First-principles data

DFT-PBEsol run on tetragonal GeS4Sn (P-42c) finished: conventional cell volume = 297.1 Å³, number of atoms in the cell = 12
r2SCAN+rVV10 run on triclinic AsH3MnO6 (P1) finished: volume of the unit cell (Z = 1) = 95.70 Å³, volume per atom = 8.700 Å³
DFT-PBEsol run on orthorhombic Ga2In2PSb3 (Fmm2) finished: unit cell volume = 929.8 Å³, number of formula units Z = 4
r2SCAN+rVV10 run on CsCuSc2O4 (P-6m2) finished: cell volume = 114.3 Å³, number of atoms in the cell = 8, volume per atom = 14.29 Å³
DFT-PBEsol run on CdMn2NAs (Cmcm) finished: unit cell volume = 271.6 Å³, number of atoms in the cell = 20
DFT-PBE run on CsCl-type CsH (Pm-3m) finished: volume of the unit cell = 57.44 Å³, number of atoms in the cell = 2
DFT (r2SCAN) run on Pd2PtSe (Cmcm) finished: volume of the conventional unit cell (Z = 4) = 273.3 Å³, volume per atom = 17.08 Å³
DFT (r2SCAN) run on tetragonal Hg3Pt (P4/nmm) finished: cell volume V (Z = 4) = 385.8 Å³
DFT (r2SCAN) run on monoclinic AgCoCuLa2 (P2_1/m) finished: cell volume (Z = 2) = 236.9 Å³, volume per atom = 23.69 Å³
DFT (r2SCAN) run on cubic CuGaHf (F-43m) finished: unit cell volume = 206.8 Å³, number of atoms in the cell = 12, volume per atom = 17.23 Å³
DFT (r2SCAN) run on trigonal Cl6CsSnY (P312) finished: volume of the conventional unit cell (Z = 1) = 341.3 Å³, volume per atom = 37.92 Å³
PET-OMat-S (machine-learned potential) run on monoclinic AlAs2In3N2 (Pm) finished: unit cell volume = 184.1 Å³, number of formula units Z = 1, volume per atom = 23.01 Å³